First-principles data

formula, space group, case, functional, result
Hf2 Nb1 Se2 Te4, #156, -, r2SCAN+rVV10, lattice constant a 3.794 Å; lattice constant c 19.90 Å; density 7.485 g/cm³; mean distance to the nearest neighbour 2.783 Å
Ga5 In2 P6 Sb1, #160, +2.25% biaxial strain parallel to (0001), HSE06, lattice constant a 4.105 Å; lattice constant c 68.44 Å; density 4.418 g/cm³; mean distance to the nearest neighbour 2.412 Å; shortest distance from Sb to its first shell of neighbours 2.574 Å; longest distance from Sb to its first shell of neighbours 2.811 Å